First-principles data

| Compound | Space group | Method | Result |
|---|---|---|---|
| trigonal AlSiCN | P3m1 | r²SCAN | volume of the unit cell (Z = 1) 41.56 Å³; volume per atom 10.39 Å³ |
| alpha-nickel molybdate | - | MACE-MPA-0 (machine-learned potential) | volume of the unit cell 614.7 Å³; number of formula units Z 8 |
| Hf2ZnN | P63/mmc | r2SCAN+SOC | volume of the unit cell 124.0 Å³; number of atoms in the cell 8; volume per atom 15.49 Å³ |
| monoclinic Al5GaP5N | Cm | GFN1-xTB (tight binding) | volume of the unit cell (Z = 2) 481.1 Å³; volume per atom 20.05 Å³ |
| monoclinic BaSe2 (barium diselenide) | C2/c | WC | volume of the unit cell (12 atoms) 386.8 Å³ |
| ScPt6Al | P4/mmm | HSE06 | volume of the unit cell (8 atoms) 121.0 Å³ |
| tetragonal Al4GaP2As3 | I-4m2 | PBEsol+D3(BJ) | volume of the unit cell 433.4 Å³; number of atoms in the cell 20; volume per atom 21.67 Å³ |
| monoclinic Sn2Ag8Mg | C2/m | r²SCAN | volume of the unit cell (22 atoms) 409.4 Å³ |